DFT results

Q: What does r²SCAN+rVV10 with HSE06 band edges give for F-43m GaN(110) on P63/mmc BN(0001)?
A: The ΔEv (GaN relative to BN) is 0.297 eV and the ΔEc (GaN relative to BN) is -2.22 eV.

Task: estimate the r²SCAN+rVV10 with HSE06 band edges result for P-3m1 SrZn2As2(0001) on R-3c Ga2O3(0001).
Answer: ΔEv (SrZn₂As₂ relative to Ga₂O₃) 3.05 eV and ΔEc (SrZn₂As₂ relative to Ga₂O₃) -0.50 eV

Q: What does r²SCAN+rVV10 with HSE06 band edges give for I4mm Pb2ZrTiO6(110) [perovskite (100)] on P4mm BaTiO3(100)?
A: The ΔEv (Pb₂ZrTiO₆ relative to BaTiO₃) is 0.601 eV.

Q: What does r²SCAN+rVV10 with HSE06 band edges give for a TiO₂(112) [I4₁/amd]/orthorhombic Bi₂TeO₆(010) heterostructure?
A: The ΔEv (TiO₂ relative to Bi₂TeO₆) is -0.290 eV and the ΔEc (TiO₂ relative to Bi₂TeO₆) is 0.336 eV.

Q: What does r²SCAN+rVV10 with HSE06 band edges give for a scheelite-type ZrGeO₄(001)/orthorhombic GeS(001) heterostructure?
A: The ΔEv (ZrGeO₄ relative to GeS) is -3.48 eV and the ΔEc (ZrGeO₄ relative to GeS) is 0.65 eV.

Task: estimate the r²SCAN+rVV10 with HSE06 band edges result for P4/mmm K2PtCl4(111) on Fm-3m MgSe(100).
Answer: ΔEv (K₂PtCl₄ relative to MgSe) -1.41 eV and ΔEc (K₂PtCl₄ relative to MgSe) -0.880 eV

Task: estimate the r²SCAN+rVV10 with HSE06 band edges result for a monoclinic Ga₂O₃(100)/orthorhombic Li₂PdO₂(001) heterostructure.
Answer: ΔEv (Ga₂O₃ relative to Li₂PdO₂) -1.60 eV and ΔEc (Ga₂O₃ relative to Li₂PdO₂) -0.68 eV

Task: estimate the r²SCAN+rVV10 with HSE06 band edges result for a thortveitite-type In₂Si₂O₇(110)/Ruddlesden-Popper Ba₂ZrS₄(001) heterostructure.
Answer: ΔEv (In₂Si₂O₇ relative to Ba₂ZrS₄) -1.90 eV and ΔEc (In₂Si₂O₇ relative to Ba₂ZrS₄) 1.52 eV

Q: What does r²SCAN+rVV10 with HSE06 band edges give for a tetragonal AgAlSe₂(110)/cubic Si(111) heterostructure?
A: The ΔEv (AgAlSe₂ relative to Si) is -1.23 eV.

Q: What does r²SCAN+rVV10 with HSE06 band edges give for an orthorhombic OsAs₂(101)/cubic Ge(100) heterostructure?
A: The ΔEv (OsAs₂ relative to Ge) is -0.596 eV and the ΔEc (OsAs₂ relative to Ge) is -0.0127 eV.

Q: What does r²SCAN+rVV10 with HSE06 band edges give for a rhombohedral CaCO₃(101̄1)/trigonal GaPO₄(101̄0) heterostructure, coincidence cell 3?
A: The ΔEv (CaCO₃ relative to GaPO₄) is 3.34 eV and the ΔEc (CaCO₃ relative to GaPO₄) is 3.76 eV.

Q: What does r²SCAN+rVV10 with HSE06 band edges give for a cubic PbTiO₃(110)/tetragonal CuInS₂(110) heterostructure?
A: The ΔEv (PbTiO₃ relative to CuInS₂) is -1.54 eV and the ΔEc (PbTiO₃ relative to CuInS₂) is -0.02 eV.

Q: What does r²SCAN+rVV10 with HSE06 band edges give for Cmc21 Ag2GeS3(010) on Fd-3m C(111)?
A: The ΔEv (Ag₂GeS₃ relative to C) is 0.89 eV and the ΔEc (Ag₂GeS₃ relative to C) is -2.80 eV.

Q: What does r²SCAN+rVV10 with HSE06 band edges give for a SiO₂(110) [I4̄2d]/cubic ZnS(110) heterostructure?
A: The ΔEv (SiO₂ relative to ZnS) is -2.78 eV and the ΔEc (SiO₂ relative to ZnS) is 1.64 eV.
As measured, the interface of SiO2 with ZnS has a valence band offset of 2.8 eV (ZnS's edge is the higher, (111) face).

Q: What does r²SCAN+rVV10 with HSE06 band edges give for a SiO₂(101) [P4₁2₁2]/hexagonal GaN(112̄0) heterostructure, coincidence cell 2?
A: The ΔEv (SiO₂ relative to GaN) is -1.96 eV and the ΔEc (SiO₂ relative to GaN) is 2.40 eV.
Experiment gives the interface of GaN with SiO2 a valence band offset of 3.2 eV (GaN's edge is the higher, jet vapour deposited SiO2, F-N plot). Experiment gives the interface of GaN with SiO2 (amorphous) a conduction band offset of 3.6 eV (in size, film).

Q: What does r²SCAN+rVV10 with HSE06 band edges give for Fddd SrN6(011) on I-42d CuGaSe2(101), fit 2?
A: The ΔEv (SrN₆ relative to CuGaSe₂) is -2.35 eV and the ΔEc (SrN₆ relative to CuGaSe₂) is 1.20 eV.